Compound, Symmetry, Case, Functional, Remark, Result
W2MnB2, P4/mbm, -, PBEsol+DMFT, not the ground state, largest screened d-shell local moment in the paramagnetic phase 1.838 Bohr magnetons; largest unscreened (instantaneous) d-shell local moment 2.479 Bohr magnetons
Co3Ga2Ge2, Immm, "(100) surface, 3.9 Å film", MACE-MPA-0 (machine-learned potential), -, surface energy σ 1.12 J/m2
WGaAl4, P6322, -, DFT-r2SCAN, -, compression modulus 138 GPa
amorphous In84Sn16 oxide, -, -, r²SCAN+rVV10, a learned potential made the glass, specific heat capacity in the harmonic approximation at 500 K 0.416 J/g·K; specific heat capacity in the harmonic approximation at 600 K 0.428 J/g·K